DFT results

r2SCAN predicts that Sc2TiCo3 [Cmmm] has a nearest neighbours (Ti–Co) of 2.56 Å and a nearest neighbours (Sc–Co) of 2.67 Å.
r²SCAN+rVV10 gives CsTlBr4 [P212121] a nearest neighbours (Tl–Br) of 2.57 Å and a nearest neighbours (Cs–Br) of 3.68 Å.
r2SCAN predicts that FePd$_5$Te [P4/mmm] has a nearest neighbours (Pd–Te) of 2.70 Å, a nearest neighbours (Fe–Pd) of 2.73 Å and a nearest neighbours (Pd–Pd) of 2.73 Å.
r2SCAN predicts that Sc$_6$Ni$_5$Zn [Cmmm] has a nearest neighbours (Sc–Ni) of 2.70 Å and a nearest neighbours (Sc–Zn) of 2.78 Å.